First-principles data

AuYGeS₃ [#62]; r²SCAN; unit-cell volume (Z = 4) 540.2 Å³